Calculations on Ga₆Ge₅La₃Si [R3, No. 146] with PBEsol yield a cell volume V (hexagonal axes) of 990.8 Å³ and a number of atoms in the cell of 45. With PET-OMAD-S (machine-learned potential), we obtain for AgAl [I41/amd] a conventional cell volume (8 atoms) of 129.0 Å³ and a volume per atom of 16.12 Å³. Calculations on Au₁₂CrZn₃ [P4/mmm, No. 123] with r2SCAN yield a volume of the unit cell of 268.2 Å³ and a number of formula units Z of 1. With r2SCAN, we obtain for N₃YZr₂ [P-3m1, No. 164] a unit cell volume of 76.61 Å³ and a number of atoms in the cell of 6. With PBE, we obtain for BaPSe₃ [P2₁/c, No. 14] a unit cell volume (20 atoms) of 602.3 Å³. Calculations on O₃PbZr [I4/m, No. 87] with PBEsol yield a unit-cell volume (40 atoms) of 678.4 Å³ and a volume per atom of 16.96 Å³. With optB86b-vdW, we obtain for Rb2Zn3(SeO3)4 [P21/c] a cell volume V (Z = 4) of 1451 Å³. With r²SCAN+U, we obtain for Cr₃O₅ [P-1, No. 2] a unit cell volume of 159.4 Å³ and a number of atoms in the cell of 16.